Experimental results

[experimental] Mg44.1Zn41.0Al14.9 (icosahedral quasicrystal (Bergman-type)): Sommerfeld coefficient = 0.88 ×10⁻⁴ k_B/K per atom
[experimental] Ag42In42Yb16 (icosahedral quasicrystal (Tsai-type)): Sommerfeld coefficient = 1.5 ×10⁻⁴ k_B/K per atom
[experimental] Cd85Yb15 (icosahedral quasicrystal (Tsai-type)): Sommerfeld coefficient = 9 ×10⁻⁴ k_B/K per atom
[experimental] Zn59Mg29Y12 (icosahedral quasicrystal (Bergman-type)): Sommerfeld coefficient = 0.7 ×10⁻⁴ k_B/K per atom
[experimental] Zn46Mg37Ga17 (icosahedral quasicrystal (Bergman-type)): Sommerfeld coefficient = 0.58 ×10⁻⁴ k_B/K per atom